Calculated properties

* RuCuAl2 intermetallic (space group P4/mmm, #123): r2SCAN conventional cell volume 52.44 Å³, number of atoms in the cell 4
* PtCu2 (space group Fm-3m): r2SCAN conventional cell volume (Z = 4) 188.8 Å³
* NiAsS (space group Pca21): r2SCAN+rVV10 conventional cell volume 180.6 Å³, number of atoms in the cell 12
* indium gallium aluminum oxide (In2GaAlO6) (space group R3, #146): PBEsol conventional cell volume (hexagonal axes, 30 atoms) 326.0 Å³, volume per atom 10.87 Å³
* C7H8N4Te (space group P21, #4): r2SCAN+D3(BJ) (remark: doubtful: the cell isn't fully relaxed) conventional cell volume (40 atoms) 439.1 Å³, volume per atom 10.98 Å³
* TaRuIrCo intermetallic (space group Pmmm, #47): PET-OMat-S (machine-learned potential) conventional cell volume 56.15 Å³, number of atoms in the cell 4
* Y2MnBBi (space group C2, #5): r2SCAN+rVV10 conventional cell volume 1718 Å³, number of atoms in the cell 80, volume per atom 21.48 Å³
* Ge2Te2Se (space group Cmc21): SevenNet-l3i5 (machine-learned potential) (remark: doubtful: it relaxed to a cell whose proportions differ from the given one's by over 8%) conventional cell volume (Z = 4) 547.4 Å³, volume per atom 27.37 Å³